{"compound": "Sc3CuAl2", "space_group": "P4/mmm", "method": "DFT-r2SCAN", "cell volume V [Å³]": 111.5, "number of atoms in the cell": 6}